Calculated properties

bilayer with WSeS on top of BiTeI; r²SCAN+rVV10; binding energy: 13.5 meV/Å²; spacing: 3.52 Å; interface dipole: 0.0258 eV
bilayer with MgBr2 on top of Mo0.75W0.25Te2; r²SCAN+rVV10; binding energy: 11.8 meV/Å²; spacing: 3.73 Å; interface dipole: -0.111 eV
bilayer with CaFI on top of SnSe2; r²SCAN+rVV10; binding energy: 10.5 meV/Å²; spacing: 3.69 Å; interface dipole: -0.0722 eV
InSe on WSeS; r²SCAN+rVV10; binding energy: 14.41 meV/Å²; spacing: 3.42 Å; interface dipole: 0.001 eV